Computed values

Ag2Pd3O8 (C2/m) was studied in r2SCAN, where its volume of the conventional unit cell equals 323.4 Å³, its number of atoms in the cell equals 26 and its volume per atom equals 12.44 Å³. Within r2SCAN+rVV10, MgTe (magnesium telluride) (P4<sub>2</sub>/mnm) is found to have a cell volume V of 278.1 Å³ and a number of atoms in the cell of 8. Within r2SCAN+rVV10, Cu2Se3 (P3m1) is found to have a cell volume V (5 atoms) of 100.2 Å³ and a volume per atom of 20.05 Å³. Within HSE06, KZr<sub>2</sub>N<sub>3</sub> (P-3m1) is found to have a unit cell volume (Z = 1) of 84.84 Å³.